a-AlTiOx (Al:Ti = 71:29) | r2SCAN+rVV10 (remark: a learned potential made the glass) | vibrational entropy at 300 K: 1.68 k_B per atom | zero-point energy: 86.5 meV/atom